Calculated properties

Q: What does GGA-PBEsol give for Sb2B3P4As in R3m?
A: The unit cell volume (hexagonal axes) is 508.8 Å³, the number of atoms in the cell is 30 and the volume per atom is 16.96 Å³.

Task: estimate the MACE-MPA-0 (machine-learned potential) result for Ti2NbSb in P4/mmm.
Answer: unit cell volume (4 atoms) 73.33 Å³ and volume per atom 18.33 Å³

Task: estimate the rev-vdW-DF2 result for PN2Br5 in P1.
Answer: unit cell volume (8 atoms) 247.3 Å³ and volume per atom 30.91 Å³

Task: estimate the r2SCAN meta-GGA result for Hf5TaVC3 in P3m1.
Answer: volume of the unit cell 160.7 Å³ and number of atoms in the cell 10

Q: What does r2SCAN meta-GGA give for Ca5Si2N6 in C2/m?
A: The volume of the unit cell (26 atoms) is 388.2 Å³.

Task: estimate the vdW-DF-cx result for hexagonal vanadium disilicide.
Answer: unit cell volume (9 atoms) 114.5 Å³ and volume per atom 12.72 Å³

Q: What does HSE06 hybrid DFT give for AgCu2AsS4 in Pmn2_1?
A: The cell volume V is 317.3 Å³ and the number of atoms in the cell is 16.

Q: What does r2SCAN meta-GGA give for CdAl4N4Te in R3m?
A: The cell volume (hexagonal axes) is 431.4 Å³ and the number of atoms in the cell is 30.

Q: What does r2SCAN meta-GGA give for ZnHgSeTe in P3m1?
A: The volume of the conventional unit cell (12 atoms) is 347.4 Å³.

Task: estimate the GGA-PBEsol result for gadolinium oxyfluoride in R-3m.
Answer: unit cell volume (hexagonal axes, 18 atoms) 244.3 Å³

Q: What does r2SCAN meta-GGA give for In2GaSn3 in C2/m?
A: The cell volume (Z = 4) is 637.9 Å³ and the volume per atom is 26.58 Å³.

Q: What does DFT-LDA give for Si7C in P-4m2?
A: The cell volume V is 135.3 Å³, the number of formula units Z is 1 and the volume per atom is 16.91 Å³.

Q: What does PET-OMat-S (machine-learned potential) give for Ga2AlN3 in P3m1?
A: The cell volume (12 atoms) is 136.5 Å³ and the volume per atom is 11.37 Å³.

Q: What does HSE06+D3 give for Ag2In2Se3S in C2?
A: The volume of the conventional unit cell is 416.0 Å³ and the number of formula units Z is 2.

Task: estimate the PET-OMAD-S (machine-learned potential) result for Ir3AgCu4Al8 in Cm.
Answer: cell volume V 470.0 Å³ and number of formula units Z 2

Task: estimate the PET-OMat-S (machine-learned potential) result for Li3SbNi2O6 in C2/c.
Answer: unit cell volume (Z = 4) 473.6 Å³